DFT results

compound, space group, functional, remark, result
Ba2ZnO3, Immm, PBEsol, -, cell volume (12 atoms) 205.5 Å³
BiPS4, Ibca, B3LYP, -, cell volume 2676 Å³; number of atoms in the cell 96
PuCd3, Pm-3m, TM, not the ground state, cell volume (Z = 1) 95.59 Å³
monoclinic Ti₃Hf₂C₄, C2/m, r2SCAN, -, cell volume (18 atoms) 223.0 Å³
orthorhombic SnHfS₃, Pnma, r2SCAN+rVV10, -, cell volume (20 atoms) 442.6 Å³
orthorhombic ZnHgBeS₃, Imm2, HSE06, -, cell volume (Z = 2) 235.7 Å³
monoclinic Nb₂LaN₄, C2/m, r2SCAN, -, cell volume (14 atoms) 201.3 Å³; volume per atom 14.38 Å³
tetragonal AgTlK₂F₄, P4/mmm, r2SCAN, -, cell volume (Z = 1) 146.9 Å³; volume per atom 18.36 Å³
CoAg, R-3m, PET-OMat-S (machine-learned potential), -, cell volume (hexagonal axes) 87.01 Å³; number of formula units Z 3
Ta3C2, P-3m1, r2SCAN, -, cell volume 64.01 Å³; number of formula units Z 1
tetragonal Sn₄RuCo, I422, r2SCAN, -, cell volume (12 atoms) 229.4 Å³; volume per atom 19.12 Å³
YSb3Te6, P21/m, r2SCAN+rVV10, -, cell volume 669.4 Å³; number of atoms in the cell 20